Simulation summary

Q: What does r2SCAN+rVV10 give for a (001)-oriented surface of Sb$_2$S$_6$O$_{21}$ in P-1, No. 2 (outermost layer O, subsurface O and S)?
A: The cleavage energy is 22.6 meV Å⁻² and the scalar surface stress ½ Tr f (positive if tensile) is 0.1 N/m.